DFT results

Crystal  Symmetry  Case  Theory  Remark  Result
wurtzite AlN  P6<sub>3</sub>mc, #186  Li at the Al position complexed with Li at the Al position  HSE  Li_Al–Li_Al can rearrange into a lower defect  pairing energy (positive if bound) for Li<sub>Al</sub>[-] + Li<sub>Al</sub>[0] → (Li<sub>Al</sub>-Li<sub>Al</sub>)[-] 0.46 eV; pairing energy (positive if bound) for Li<sub>Al</sub>[-] + Li<sub>Al</sub>[-] → (Li<sub>Al</sub>-Li<sub>Al</sub>)[2-] -0.17 eV; pairing energy (positive if bound) for Li<sub>Al</sub>[2-] + Li<sub>Al</sub>[-] → (Li<sub>Al</sub>-Li<sub>Al</sub>)[3-] -0.55 eV
LiFeSi<sub>2</sub>O<sub>6</sub> pyroxene  P2<sub>1</sub>/c, #14  at a temperature of 300 K  r2SCAN+U  -  median group velocity of heat-carrying phonons along the direction of highest thermal conductivity 3.0 km/s; median phonon scattering time for heat-carrying modes in the direction of best heat conduction 2.4 ps
lithium plutonium nitride LiPuN<sub>2</sub>  I4<sub>1</sub>/amd, #141  -  r²SCAN  -  formation energy from the elements -1.1 eV per atom
Ba<sub>3</sub>Pt<sub>4</sub>Sn<sub>4</sub> intermetallic  I-43m, #217  -  r²SCAN  metallic, and in good metals electrons carry most of the heat  bulk-to-shear modulus ratio 5.58; compressional wave velocity 3.17 km/s; transverse sound velocity 1.20 km/s; mean sound velocity v<sub>m</sub> 1.37 km/s; θ<sub>Debye</sub> 135 K; κ<sub>min</sub> 0.34 W/(m K)
SnGe<sub>3</sub>Te<sub>4</sub> (001)  Pmmm, #47  half a layer of GeTe termination above GeTe and SnTe  r2SCAN+rVV10  -  tensile surface stress τ averaged over in-plane directions -0.1 N/m
Sc<sub>2</sub>Hf<sub>2</sub>Al intermetallic  Cmcm, #63  -  r²SCAN  -  mean Bader atomic volume of scandium 17.2 Å^3; mean Bader atomic volume of hafnium 22.8 Å^3; mean Bader atomic volume of aluminum 25.4 Å^3
potassium lithium tin iodide KLiSn<sub>4</sub>I<sub>10</sub>  I422, #97  -  optB88-vdW  -  hole eff. mass (directional harmonic avg.) 1.056 mₑ
Cd/BP (110) stack  -  -  r²SCAN  -  specific interface energy γ<sub>i</sub> 1.52 J m-2
lithium manganese chromium fluoride LiMnCrF<sub>6</sub>  P-31c, #163  -  r2SCAN+U shifted to the HSE06 gap  -  photon energy hν at the 1 per micron onset of direct absorption 5.01 eV; computed optical absorption onset relative to E<sub>g</sub> 0.04 eV; photon energy hν at the 10 per micron onset of direct absorption 5.08 eV; α<sub>direct</sub> at λ = 589 nm 0.00 per μm; ideal solar cell efficiency η (thickness L = 0.5 μm, direct absorption) 0.0 %
copper zirconium tungsten sulfide Cu<sub>6</sub>ZrWS<sub>8</sub>  F-43m, #216  at a temperature of 300 K  r²SCAN  -  median heat-carrier MFP 55 nm; median speed of heat-carrying phonons 2.2 km/s; thermal-conductivity-weighted median phonon lifetime 19 ps
gallium niobium oxide GaNbO<sub>4</sub>  C2/m, #12  N at the O position, Wyckoff site 4i, x = 0.36, y = 0, z = 0.3  HSE  -  trap level E<sub>t</sub> − E<sub>v</sub> (0/+) 1.20 eV; trap depth E<sub>c</sub> − E<sub>t</sub> (0/+) 3.92 eV; trap level E<sub>t</sub> − E<sub>v</sub> (-/0) 2.19 eV; trap depth E<sub>c</sub> − E<sub>t</sub> (-/0) 2.93 eV
C<sub>5</sub>H<sub>5</sub>AgClN<sub>3</sub>O<sub>3</sub>  P2<sub>1</sub>2<sub>1</sub>2, #18  -  r2SCAN + SOC  -  r2SCAN E<sub>g</sub> w/ SOC 2.69 eV
Ba2PdCuSb2  P-6m2  121Sb Mössbauer spectrum  r2SCAN+rVV10  -  average Mössbauer isomer shift (IS) referenced to InSb 1.48 mm/s
DySb<sub>2</sub>AsSe<sub>5</sub>S  P2<sub>1</sub>/m, #11  -  r2SCAN+rVV10  4f moments left out  total magnetic moment per atom 0.0 μB per atom
Al<sub>4</sub>SiO<sub>8</sub>  C2/m, #12  -  r²SCAN  -  ν of the strongest IR band 682 cm^-1; integrated molar absorption coefficient of the strongest IR band 2135 km/mol; total integrated IR intensity 10509 km/mol; highest longitudinal-optic (LO) polar mode frequency 994 cm^-1
Ta<sub>2</sub>VRh intermetallic  P4/mmm, #123  -  r²SCAN  -  bulk modulus 225 GPa
Sc<sub>4</sub>AuSiN  Cmcm, #63  -  r²SCAN  -  Sc 3d orbital occupancy per atom 1.8; DOS-weighted average of E − E<sub>F</sub> over occupied Sc 3d states -2.31 eV; Au 5d orbital occupancy per atom 9.5; DOS-weighted average of E − E<sub>F</sub> over occupied Au 5d states -5.22 eV; Si 3p orbital occupancy per atom 3.5; DOS-weighted average of E − E<sub>F</sub> over occupied Si 3p states -2.16 eV
YBO2Se  Cmc21  holes  HSE06 + SOC  -  Seebeck coefficient (1e+18 cm⁻³ doping, 300 K) 526 uV/K; Seebeck coefficient (1e+19 cm⁻³ doping, 300 K) 328 uV/K; Seebeck coefficient (1e+20 cm⁻³ doping, 300 K) 134 uV/K; Seebeck coefficient (1e+21 cm⁻³ doping, 300 K) 13 uV/K
mercury zinc telluride Hg<sub>2</sub>ZnTe<sub>3</sub>  Cc, #9  -  r²SCAN  -  bulk modulus B<sub>0</sub> 43 GPa
vanadium molybdenum gallium carbide VMo<sub>3</sub>Ga<sub>2</sub>C<sub>2</sub>  P3m1, #156  -  r²SCAN  -  m(V) 0.36 μ_B
BaSrCl<sub>2</sub>F<sub>2</sub>  P4mm, #99  -  r²SCAN  -  mean atoms-in-molecules (AIM) charge on Ba 1.65 e; mean atoms-in-molecules (AIM) charge on Sr 1.70 e; mean atoms-in-molecules (AIM) charge on Cl -0.82 e; mean atoms-in-molecules (AIM) charge on F -0.86 e
Cr2B  Fddd  +1.5% uniaxial strain along [100]  GGA-PBEsol  -  elastic strain energy 3.202 meV atom⁻¹; stress along the uniaxial loading direction (positive for tension) 7.554 GPa
NiAs-type MgTe  P6<sub>3</sub>/mmc, #194  uniaxially strained by -1% along [1-100]  r²SCAN  -  hole eff. mass (directional harmonic avg.) 0.427 mₑ; elastic strain energy 0.565 meV atom⁻¹; stress along the uniaxial loading direction (positive for tension) -0.686 GPa
TiCoPtAl intermetallic  I-4m2, #119  -  EAM (force field)  doubtful: it relaxed to a cell whose proportions differ from the given one's by over 8%; without LO-TO splitting  highest optical phonon frequency at Γ 318 cm^-1